Calculated properties

[r²SCAN+rVV10] InAuSe₂ [I-42m]: cell volume (16 atoms) = 443.2 Å³
[r2SCAN] GaInAs₂ [Pmn2₁]: cell volume (8 atoms) = 203.9 Å³
[PET-OMat-S (machine-learned potential)] Pd₈Fe₂Nb [C2/m]: cell volume (22 atoms) = 330.3 Å³, volume per atom = 15.01 Å³
[LDA] sulfur dioxide [P4₂/mnm]: cell volume = 59.67 Å³, number of atoms in the cell = 6
[r2SCAN] Cd₃MgSeTe₃ [R3m]: cell volume (hexagonal axes) = 792.1 Å³, number of formula units Z = 3, volume per atom = 33.00 Å³
[GFN1-xTB (tight binding)] InB₅P₆ [P-62m]: cell volume (Z = 1) = 208.0 Å³
[PET-MAD-S 1.6+D3(BJ) (machine-learned potential)] In₂Sb₂SeSTe₄ [Cm]: cell volume = 589.1 Å³, number of formula units Z = 2
[PBEsol] Ti₂TaN₃ [R32]: cell volume (hexagonal axes) = 178.7 Å³, number of formula units Z = 3